Computed values

[r2SCAN] NiSnGe (F-43m, cubic), Sn-119 Moessbauer spectrometry: δ(Sn) relative to CaSnO3 or SnO2 = 1.91 mm/s, tin quadrupole splitting Δ = 0.00 mm/s
[r2SCAN] BaIr3Sn2 (P6/mmm, hexagonal), Sn-119 Moessbauer spectrometry: δ(Sn) relative to CaSnO3 or SnO2 = 1.48 mm/s, tin quadrupole splitting Δ = 1.09 mm/s, V_zz(Sn) = -13.1 ×10²¹ V/m², Sn quadrupolar asymmetry parameter η_Q = 0.00
[r2SCAN] SrRh2GaSn (P4/nmm), 119Sn Mössbauer spectrum: δ(Sn) relative to CaSnO3 or SnO2 = 1.71 mm/s, tin quadrupole splitting Δ = 0.44 mm/s, V_zz(Sn) = -5.33 ×10²¹ V/m², Sn quadrupolar asymmetry parameter η_Q = 0.00
[r2SCAN] Sr2Pt4Zn3Sn (P-4m2, tetragonal), Sn-119 Moessbauer spectrometry: δ(Sn) relative to CaSnO3 or SnO2 = 1.75 mm/s, tin quadrupole splitting Δ = 0.41 mm/s, V_zz(Sn) = -4.95 ×10²¹ V/m², Sn quadrupolar asymmetry parameter η_Q = 0.00
[r2SCAN+rVV10] GaSnBr5 (Cc, monoclinic), Sn-119 Moessbauer spectrometry: δ(Sn) relative to CaSnO3 or SnO2 = 3.81 mm/s, tin quadrupole splitting Δ = 2.28 mm/s, V_zz(Sn) = -27.5 ×10²¹ V/m², Sn quadrupolar asymmetry parameter η_Q = 0.11
[r2SCAN] Zr5Sn (Cmmm, orthorhombic), Sn-119 Moessbauer spectrometry: δ(Sn) relative to CaSnO3 or SnO2 = 1.51 mm/s, tin quadrupole splitting Δ = -0.19 mm/s, V_zz(Sn) = 2.23 ×10²¹ V/m², Sn quadrupolar asymmetry parameter η_Q = 0.25
[r2SCAN] MnPt9Sn2 (P4/mmm, tetragonal), Sn-119 Moessbauer spectrometry: δ(Sn) relative to CaSnO3 or SnO2 = 1.42 mm/s, tin quadrupole splitting Δ = -0.07 mm/s, V_zz(Sn) = 0.84 ×10²¹ V/m², Sn quadrupolar asymmetry parameter η_Q = 0.00
[r2SCAN] ZnAlSn (P4/nmm, tetragonal), Sn-119 Moessbauer spectrometry: δ(Sn) relative to CaSnO3 or SnO2 = 2.67 mm/s, tin quadrupole splitting Δ = 0.45 mm/s, V_zz(Sn) = -5.44 ×10²¹ V/m², Sn quadrupolar asymmetry parameter η_Q = 0.00
[r2SCAN] In12Sn6Bi (R-3m, rhombohedral), Sn-119 Moessbauer spectrometry: δ(Sn) relative to CaSnO3 or SnO2 = 2.69 mm/s, tin quadrupole splitting Δ = 0.34 mm/s, V_zz(Sn) = -3.66 ×10²¹ V/m², Sn quadrupolar asymmetry parameter η_Q = 0.93
[r2SCAN+rVV10] BaSnS3 (C2/c, monoclinic), Sn-119 Moessbauer spectrometry: δ(Sn) relative to CaSnO3 or SnO2 = 1.13 mm/s, tin quadrupole splitting Δ = 0.99 mm/s, V_zz(Sn) = 10.3 ×10²¹ V/m², Sn quadrupolar asymmetry parameter η_Q = 0.99
[r2SCAN] NiRhAuSn (F-43m, cubic), Sn-119 Moessbauer spectrometry: δ(Sn) relative to CaSnO3 or SnO2 = 1.42 mm/s, tin quadrupole splitting Δ = 0.00 mm/s
[r2SCAN] Na8SnSi6O18 (R-3m, rhombohedral), Sn-119 Moessbauer spectrometry: δ(Sn) relative to CaSnO3 or SnO2 = -0.17 mm/s, tin quadrupole splitting Δ = 0.13 mm/s, V_zz(Sn) = -1.62 ×10²¹ V/m², Sn quadrupolar asymmetry parameter η_Q = 0.00
[r2SCAN] Rh3Pt3Sn2 (Pmmm), 119Sn Mössbauer spectrum: δ(Sn) relative to CaSnO3 or SnO2 = 1.45 mm/s, tin quadrupole splitting Δ = -0.23 mm/s, V_zz(Sn) = 2.47 ×10²¹ V/m², Sn quadrupolar asymmetry parameter η_Q = 0.93
[r2SCAN] Mg8Sn2Si (C2/m, monoclinic), Sn-119 Moessbauer spectrometry: δ(Sn) relative to CaSnO3 or SnO2 = 1.99 mm/s, tin quadrupole splitting Δ = -1.14 mm/s, V_zz(Sn) = 13.4 ×10²¹ V/m², Sn quadrupolar asymmetry parameter η_Q = 0.40
[r2SCAN+rVV10] Cs2Ce2SnSe6 (C2/m, monoclinic), Sn-119 Moessbauer spectrometry: δ(Sn) relative to CaSnO3 or SnO2 = 3.70 mm/s, tin quadrupole splitting Δ = 0.12 mm/s, V_zz(Sn) = -1.47 ×10²¹ V/m², Sn quadrupolar asymmetry parameter η_Q = 0.35
[r2SCAN] Pt4CuSn (C2/m), 119Sn Mössbauer spectrum: δ(Sn) relative to CaSnO3 or SnO2 = 1.19 mm/s, tin quadrupole splitting Δ = 0.45 mm/s, V_zz(Sn) = -5.16 ×10²¹ V/m², Sn quadrupolar asymmetry parameter η_Q = 0.55